1. KHgF3 (Pm-3m): r²SCAN elastic constant C11 104 GPa, elastic constant C12 38.4 GPa, elastic constant C44 6.8 GPa
2. Fe2Ti3Nb(PO4)6 (P1): r2SCAN+U elastic constant C45 -7.4 GPa, elastic constant C46 -1.6 GPa, elastic constant C56 1.8 GPa
3. Bi5S7 (C2/m): r2SCAN+rVV10 elastic constant C46 0.2 GPa
4. Fe6OF11 (Amm2): r2SCAN+U elastic constant C11 183 GPa, elastic constant C12 98.2 GPa, elastic constant C13 96.2 GPa, elastic constant C22 197 GPa, elastic constant C23 31.8 GPa, elastic constant C33 212 GPa
5. HgGeSe (Pmn21): r2SCAN+rVV10 (remark: elastically unstable) elastic constant C44 6.0 GPa, elastic constant C55 14.3 GPa, elastic constant C66 -1.1 GPa
6. Ba2Rh2Sn (C2/c): r²SCAN elastic constant C46 1.9 GPa
7. Ba2NBr (R-3m): r2SCAN+rVV10 elastic constant C11 66.5 GPa, elastic constant C12 30.6 GPa, elastic constant C13 31.4 GPa, elastic constant C33 84.0 GPa, elastic constant C44 25.1 GPa, elastic constant C14 9.0 GPa
8. ScCr2VO6 (R3): r2SCAN+U elastic constant C11 357 GPa, elastic constant C12 164 GPa, elastic constant C13 153 GPa, elastic constant C33 306 GPa, elastic constant C44 110 GPa, elastic constant C14 -5.6 GPa
9. MgGa2Te2Se2 (P1): r2SCAN+rVV10 elastic constant C11 50.1 GPa, elastic constant C12 22.3 GPa, elastic constant C13 31.5 GPa, elastic constant C22 50.5 GPa, elastic constant C23 30.4 GPa, elastic constant C33 52.2 GPa
10. CaWB3 (P21/m): r²SCAN elastic constant C11 384 GPa, elastic constant C12 48.3 GPa, elastic constant C13 106 GPa, elastic constant C22 475 GPa, elastic constant C23 93.1 GPa, elastic constant C33 369 GPa
11. La2AgGa7 (P-4m2): r²SCAN elastic constant C11 115 GPa, elastic constant C12 54.8 GPa, elastic constant C13 55.7 GPa, elastic constant C33 137 GPa, elastic constant C44 45.3 GPa, elastic constant C66 43.4 GPa
12. Sr5Ti5O13 (P-1): r2SCAN+U elastic constant C11 241 GPa, elastic constant C12 94.0 GPa, elastic constant C13 81.9 GPa, elastic constant C22 250 GPa, elastic constant C23 88.1 GPa, elastic constant C33 230 GPa